intermetallic La2NiRu2 (Immm)
functional: r2SCAN
L* value: 81
CIELAB a*: -1
CIE 1976 b* coordinate: 0.00
chroma C*: 1